First-principles data

DFT (r2SCAN) gives Mn3SiN (Cmcm) a N_3d(EF) of Mn in states/(eV·Mn atom) of 0.61, a N_3p(EF) of Si in states/(eV·Si atom) of 0.23 and a N_2p(EF) of N in states/(eV·N atom) of 0.11.
r2SCAN+rVV10 predicts that Cs2SnTe4 (Pnma) has a Vzz at the Cs nucleus of -3.84 ×10²¹ V/m², an EFG asymmetry parameter η at the Cs site of 0.98, a magnitude of the Cs quadrupole coupling constant of 0.319 MHz, a highest nuclear quadrupole resonance frequency of cesium of 0.061 MHz, a Vzz at the Sn nucleus of -10.9 ×10²¹ V/m² and an EFG asymmetry parameter η at the Sn site of 0.73.
DFT (r2SCAN) gives PdAu6In2 (C2/m) an elastic constant C46 of 12.2 GPa.
r2SCAN+rVV10 gives C14H10ClN3S2 (P21) a shear modulus μ of 5.7 GPa, a Young's modulus of 15.0 GPa, a ν of 0.33, a mass density of 1.59 g cm⁻³, a bulk modulus B of 13.4 GPa and a universal anisotropy index A^U of 3.9.